We ran r2SCAN on Sc4AsTe2Se2 (C2/m) and found that its cell volume V (Z = 2) is 443.8 Å³.
When GaAlBSb3 (Imm2, orthorhombic) is calculated with r2SCAN, the cell volume V is 303.2 Å³ and the number of formula units Z is 2.